[r²SCAN] rhombohedral Y₄MgAgAl₂ in #166: Y 4d contribution to N(E_F) in states per eV per Y atom = 1.20, Ag 4d contribution to N(E_F) in states per eV per Ag atom = 0.14, Al 3p contribution to N(E_F) in states per eV per Al atom = 0.12
[r²SCAN] tetragonal NiCu₃Ga₄Al₄ in #121: redness minus yellowness (a* − b*) = 37
[r²SCAN] Sc2Pd9Pt in P4/mmm: formation energy per atom = -0.59 eV/atom
[r²SCAN] tetragonal V₅Cr₄Ir in #123: optical absorption per unit volume of a small spherical particle in water between 400 and 700 nm = 7.3 μm²/μm³, optical absorption per unit volume of a small spherical particle in water between 700 and 1350 nm = 4.2 μm²/μm³
[SevenNet-0 (machine-learned potential)] WO3 in Pbcn, at 12 GPa: min. optical phonon freq. at Γ (imag. as negative) = -117.1 cm⁻¹
[r²SCAN + spin-orbit coupling] orthorhombic AgRhGeS₄ in #74, n-type conduction (remark: The undoped crystal's own electrons and holes change the coefficient by 10 μV/K or more up to 10¹⁸ per cm³ at 900 K, and the second set's often at heavier doping and lower temperature too. Those values hang on the gap, and on giving electrons and holes the same relaxation time. r2SCAN usually makes a gap too narrow. HSE06 gives these bands a gap of 1.52 eV): Seebeck coefficient (1e+18 cm⁻³ doping, 600 K) = -625 μV/K, Seebeck coefficient (1e+19 cm⁻³ doping, 600 K) = -430 μV/K, Seebeck coefficient (1e+20 cm⁻³ doping, 600 K) = -250 μV/K, Seebeck coefficient (1e+21 cm⁻³ doping, 600 K) = -105 μV/K
[r²SCAN shifted to the HSE06 gap] Na2ZnGeS4 in I-4: n(E ⊥ c) at 589 nm = 2.22, real part of the refractive index for E ∥ c at 589 nm = 2.16
[r²SCAN] tetragonal ScAg₂(110) slab in #139, top layer ScAg₂, then ScAg₂: WF = 4.09 eV
[r²SCAN+rVV10 shifted to the HSE06 gap] trigonal ordered ZnTe₀.₈Se₀.₂ in #156: refractive index in the long-wavelength limit = 2.67, electronic contribution to the dielectric constant = 7.14, refractive index at 589 nm = 2.89, optical anisotropy Δn in the long-wavelength limit = 0.036, Δn(589 nm) = 0.063, lowest photon energy with direct absorption coefficient α_dir ≥ 1 μm⁻¹ = 1.93 eV
[r²SCAN+rVV10] monolayer tin monosulfide/cadmium(101̄0): change in vacuum level upon adsorption of the 2D material = -0.147 eV
[optB88-vdW] triclinic PdSe₂Br₆ in #2: G_H = 5.39 GPa, Hill-averaged Young's modulus = 14.53 GPa, ν_VRH = 0.348
[r²SCAN] triclinic IrP₃O₉ in #2, T/K = 300: wavenumber below which vibrational modes carry 50% of the heat current = 48 cm⁻¹, wavenumber below which vibrational modes carry 90% of the heat current = 179 cm⁻¹